| Crystal | Space group | Method | First-neighbor distance r(Sc–S) [Å] | First-neighbor distance r(Np–S) [Å] | First-neighbor distance r(Ag–S) [Å] |
|---|---|---|---|---|---|
| Ag3Sc3NpS8 | R-3m | DFT-r2SCAN | 2.60 | 2.69 | 2.77 |